Calculated properties

crystal, space group, theory, result
tetragonal WMn4Al3, #123, DFT-r2SCAN, largest spin moment within a sphere 3.14 μB
orthorhombic CuH3IO6·H2O, #19, r2SCAN+rVV10, largest spin moment within a sphere 0.67 μB; mean spin splitting in the top 1 eV of filled states 0.004 eV; mean spin splitting in the bottom 1 eV of empty states 0.002 eV; best other order less best altermagnet 0.1 meV per magnetic atom
Sc8RhGa2, C2/m, DFT-r2SCAN, largest spin moment within a sphere 0.44 μB
tetragonal VCoRhZn, #99, DFT-r2SCAN, largest spin moment within a sphere 1.53 μB